r2SCAN gives CuNiMn4Se8 (F-43m) a 3d orbital population per Cu atom (occupied states) of 9.6, a centroid of the occupied Cu 3d PDOS (E_F = 0) of -2.61 eV, a 3d orbital population per Ni atom (occupied states) of 8.7, a centroid of the occupied Ni 3d PDOS (E_F = 0) of -2.16 eV, a 3d orbital population per Mn atom (occupied states) of 5.3 and a centroid of the occupied Mn 3d PDOS (E_F = 0) of -3.57 eV.

r2SCAN predicts that CuMg30ZnO32 (P4/mmm) has a Cu–O nearest-neighbor distance of 2.01 angstrom, a Mg–O nearest-neighbor distance of 2.04 angstrom and a Zn–O nearest-neighbor distance of 2.11 angstrom.